Computed values

Task: estimate the HSE06 + SOC result for holes in Ga2TiO5 (C2/c).
Answer: maximum S²σ/τ at 300 K 22 ×10¹⁰ W/(m K² s), maximum S²σ/τ at 600 K 41 ×10¹⁰ W/(m K² s) and maximum S²σ/τ at 900 K 47 ×10¹⁰ W/(m K² s)

Task: estimate the r2SCAN result for ScHf3As4 (I4/mmm).
Answer: mean interband ε″ (800–2500 nm) 11

Q: What does r2SCAN give for LiGdCu2P2 (P-3m1)?
A: The volume per atom is 15.1 Å3/atom.

Task: estimate the r2SCAN result for Sc6O2N (R-3).
Answer: ħω_p 1.62 eV, root-mean-square Fermi velocity 1.91 ×10⁵ m/s, interconnect figure of merit ρλ 37.4 ×10⁻¹⁶ Ω m², lowest plasma frequency ω_p 1.36 eV, maximum plasma frequency 1.74 eV and ρλ along the most favorable axis 32.3 ×10⁻¹⁶ Ω m²

Task: estimate the HSE06 result for InNbO4 (P2/c).
Answer: calculated smallest valence-to-conduction band separation at the same k-point 4.94 eV and calculated SOC-corrected band gap 4.81 eV

Task: estimate the r2SCAN result for ScHfP2 (P4/mmm).
Answer: formation energy from the elements -1.58 eV atom⁻¹

Q: What does r2SCAN give for Sc3CoC4 (Immm)?
A: The worst-axis resistivity scaling figure of merit ρ_0 × λ is 74.1 ×10⁻¹⁶ Ω m².

Q: What does r2SCAN give for LiMo2O5(AsO4) (Pmmn)?
A: The ion-clamped dielectric constant is 3.33, the ε_ionic is 4.95, the refractive index (RI) is 1.82, the optical anisotropy Δn is 0.190, the reflectance in the transparent region below the gap is 0.085 and the electronic contribution to the polarizability is 19.2 Å³ per formula unit.

Q: What does r2SCAN give for LaNiRhSnAs (P4/nmm)?
A: The Ni quadrupolar coupling magnitude is 6.87 MHz, the position of the highest-frequency peak in the nickel NQR spectrum is 3.44 MHz, the V_zz at the Rh nucleus is -2.38 ×10²¹ V/m², the Rh-site field-gradient asymmetry parameter is 0.00, the V_zz at the Sn nucleus is -2.30 ×10²¹ V/m² and the Sn-site field-gradient asymmetry parameter is 0.00.

Task: estimate the PBEsol result for LiAgGa2Se3Te (P1).
Answer: lowest optical-branch frequency at the BZ center (negative for an imaginary mode) 39.25 cm^-1

Task: estimate the HSE06 + SOC result for In0.125Ga0.875P/AlAs0.25P0.75 on Al0.25Ga0.75P(110).
Answer: electron barrier from In0.125Ga0.875P into AlAs0.25P0.75 -0.532 eV, hole barrier from In0.125Ga0.875P into AlAs0.25P0.75 0.428 eV, calculated band gap E_g of In0.125Ga0.875P 2.055 eV and calculated band gap E_g of AlAs0.25P0.75 1.951 eV

Task: estimate the r2SCAN+rVV10 result for the I4/m Ti5Te4(110)/Fm-3m Au(100) interface.
Answer: separation work 1.46 J m-2, d_min (film–substrate) 2.71 Å and work function difference (Ti5Te4 minus Au) -1.45 eV

Q: What does PBEsol give for InMnI3 (C2/m)?
A: The largest single-site spin moment (m_max) is 4.181 μ_B.

Q: What does r2SCAN+rVV10 give for Tl3USn2Se6 (C2/m)?
A: The separation of the two highest valence bands in the VBM spin channel is 0.00 eV.

Task: estimate the r2SCAN result for Ni4GaGe (Pmc21).
Answer: ε_2^inter(3 eV) 9.2 and ε_2^inter(5 eV) 10

Task: estimate the HSE06 result for danburite (CaSi2B2O8).
Answer: calculated VBM–CBM gap 7.68 eV